According to DFT-r2SCAN, AsMg2P3Si2 (C2, No. 5) (remark: signs depend on the cell's orientation) has a 32 component of the linear electro-optic tensor r of 2.05 pm/V, a 43 component of the linear electro-optic tensor r of 1.99 pm/V, a 61 component of the linear electro-optic tensor r of -1.94 pm/V, a 12 component of the linear electro-optic tensor r of -1.86 pm/V, a 41 component of the linear electro-optic tensor r of 1.48 pm/V and a 52 component of the linear electro-optic tensor r of 1.45 pm/V.
At the DFT-r2SCAN level, Sc2NiRh3 (R-3m) shows an interband ε2 at 3 eV of 12 and an interband ε2 at 5 eV of 9.0.
According to r2SCAN+SOC, Al3Ni12Ti (P4/mmm, No. 123) has a spin-only saturation magnetization μ₀M_s of 0.17 T.
According to r2SCAN+U, MnO6Si2Zn (C2/c, No. 15) (at 300 K) has a phonon thermal conductivity along the a axis of 3.7 W/m-K, a lattice thermal conductivity κl in the b direction of 3.6 W/m-K and a c-axis phonon thermal conductivity kph of 7.2 W/m-K.